Calculated properties

Task: estimate the r2SCAN+rVV10 shifted to the HSE06 gap result for BiAs₃Se₆ (P2₁/m).
Answer: calculated onset above band gap 0.22 eV, onset of direct absorption at 10 per μm 1.71 eV, direct absorption at 589 nm 27 per μm and efficiency of an ideal solar cell 0.5 μm thick by direct absorption 25.1 %